DFT results

compound; space group; functional; result
monoclinic BaLa2Ni4Ga2; C2/m, #12; r²SCAN; ΔH_f -0.39 eV atom⁻¹
NaSm3SiS7; P63; r²SCAN; "dimensionless Fröhlich coupling strength for electrons 1.79; electron polaron binding energy 61 meV; m*_pol (electron) 1.2 m_e; hole Fröhlich coupling constant 2.44; binding energy of the hole polaron 83 meV; polaron-renormalized hole effective mass 2.7 m_e"